Simulation summary

Calculations on chalcopyrite CdSiSb2 with HSE06 + spin-orbit coupling yield an intrinsic Seebeck coefficient along the a axis at 600 K of -371 uV/K, an intrinsic Seebeck coefficient along the a axis at 900 K of -232 uV/K, a c-axis Seebeck coefficient αc (undoped, T = 600 K) of -283 uV/K and a c-axis Seebeck coefficient αc (undoped, T = 900 K) of -187 uV/K.

With HSE06 + spin-orbit coupling, we obtain for AuO in C2/c an undoped Seebeck coefficient at room temperature of 65 uV/K, an undoped Seebeck coefficient at 600 K of 35 uV/K and an undoped Seebeck coefficient at 900 K of 20 uV/K.